First-principles data

- CuYTe₂ (Pnma): r2SCAN+rVV10 shifted to the HSE06 gap RI (long-wavelength limit) 3.18, high-frequency dielectric constant 10.1, optical constant n at 589 nm 4.38, double refraction at long wavelengths 0.130, Δn at 589 nm 0.564, threshold energy for direct absorption of 1 per micrometer 1.68 eV
- V₂PbSrLi₂O₈ (Pc): r²SCAN decomposition energy (negative if stable) 15 meV per atom
- RbNa2Mn3(P2O7)2Cl (C2/c): r2SCAN+U shifted to the HSE06 gap threshold energy for direct absorption of 1 per micrometer 6.07 eV, calculated absorption edge offset above Eg 0.91 eV, threshold energy for direct absorption of 10 per micrometer 7.11 eV, 589 nm absorption coefficient due to k-conserving transitions 0.00 per μm, photovoltaic efficiency limit of a 0.5 μm film from direct optical transitions 0.0 %
- V₂HfC₂ (Immm): MACE-MPA-0 (machine-learned potential) lowest zone-centre optic mode frequency (negative when imaginary) 133.2 cm-1
- Zn₂SiO₄ phase IV: r²SCAN formation energy relative to the convex hull 45 meV per atom, cohesive energy (E_coh) 4.93 eV/atom, theoretical density 4.59 g/cc [expt.: Zn2SiO4 (willemite, R-3): density 4.04 g/cm³ (specific gravity of natural mineral)]
- BiScKCsTe₄ (P2/m): HSE06 calculated energy band gap 2.0 eV
- ThCu₂Cs₂Te₄ (C2/m): r2SCAN+rVV10 shifted to the HSE06 gap calculated absorption edge offset above Eg 0.54 eV, threshold energy for direct absorption of 10 per micrometer 2.58 eV, 589 nm absorption coefficient due to k-conserving transitions 1.6 per μm, photovoltaic efficiency limit of a 0.5 μm film from direct optical transitions 18.0 %
- Al₄Ni₃Co (Pmmm), -1% biaxial strain in the (100) plane: PBEsol atomic volume 12 Å^3/atom
- Y2Ni3GaGe4 (P-4m2): r²SCAN mean Bader atomic volume of yttrium 15.2 Å3, mean Bader atomic volume of nickel 14.8 Å3, mean Bader atomic volume of gallium 15.5 Å3, mean Bader atomic volume of germanium 18.3 Å3
- SiAs4Se8 (F-43m), Si vacancy, in the growth that favours it most: r2SCAN+rVV10 with HSE06 band edges formation energy at the VBM for charge state +2 0.56 eV, formation energy at the VBM for charge state +1 0.55 eV, formation energy at the VBM for charge state 0 0.51 eV, formation energy at the VBM for charge state -2 1.43 eV, formation energy at the VBM for charge state -3 1.85 eV, formation energy at the VBM for charge state -4 2.12 eV
- low-temperature tetragonal CoLa₂O₄, (111) face: r²SCAN specific surface energy 1.0 J/m2
- tetragonal PbTeO₃, electron self-trapping: r²SCAN trapping energy E_trap 0.45 eV, level depth from the CBM (E_CBM − E) 2.19 eV, lattice distortion energy 1.74 eV, hopping barrier 0.45 eV
- AlZr₆Mg (P4/mmm): BEEF-vdW N(E) within ~0.2 eV of EF 0.881 states/eV per atom
- HfCaO₃ (P4mm): r²SCAN highest polar LO phonon frequency 778 cm-1
- Al₂CeN₃ (Cmc2₁): r²SCAN atomic volume 13 Å^3/atom
- Ga₂CaI₈ (C2/m): r2SCAN+rVV10 pressure coefficient of the band gap dE_g/dP -206 meV/GPa, calculated slope of Eg versus the natural logarithm of volume 1.71 eV, calculated direct band gap deformation potential ∂Eg,dir/∂ln V 1.41 eV, inverse volume compressibility 8.3 GPa
- AlCuCl₄ (P-42c), nickel substitutional on copper: HSE06 (remark: further charges may be stable) transition level ε(0/+) measured from the VBM 0.90 eV, transition level ε(0/+) measured down from the CBM 3.59 eV, transition level ε(−/0) measured from the VBM 3.90 eV, transition level ε(−/0) measured down from the CBM 0.59 eV
- ZrAg₂Cl₆ (R-3): rev-vdW-DF2 lowest zone-centre optic mode frequency (negative when imaginary) 23.73 cm-1
- CaCr(PO4)2 (C2/m): r2SCAN+U n(Cr 3d) per atom summed over filled states 3.9, mean energy of the filled chromium 3d states measured from the valence band edge -3.24 eV, n(P 3p) per atom summed over filled states 1.0, mean energy of the filled phosphorus 3p states measured from the valence band edge -5.32 eV, n(O 2p) per atom summed over filled states 5.0, mean energy of the filled oxygen 2p states measured from the valence band edge -3.17 eV
- ZrKCsS₃ (C2/c), aluminum substitutional on zirconium: r2SCAN+rVV10 with HSE06 band edges transition level ε(+/3+) measured from the VBM 0.21 eV, transition level ε(+/3+) measured down from the CBM 2.79 eV, transition level ε(−/+) measured from the VBM 1.28 eV, transition level ε(−/+) measured down from the CBM 1.72 eV
- CrCaF₅ (C2/c): r2SCAN+U total magnetic moment per atom 0.0 μ_B/atom
- Al₂NbTi₃ (P-3m1): r²SCAN inverse volume compressibility 130 GPa
- CuBSe₂ (C2/m): r²SCAN plasma frequency 2.69 eV, square root of the mean-square Fermi velocity 5.78 ×10⁵ m/s, bulk resistivity × electron mean free path 41.2 ×10⁻¹⁶ Ω m², lowest Drude plasma frequency 1.35 eV, maximum Drude plasma frequency 4.12 eV, ρ0λ along the best axis 18.6 ×10⁻¹⁶ Ω m²
- LiMnSO₄F (P-1): r2SCAN+U effective electron mass at 14° to the b* axis 0.53 m_0, electron effective mass at 12° from the c axis 0.61 m_0, electron effective mass at 11° from the normal to the bc plane 0.66 m_0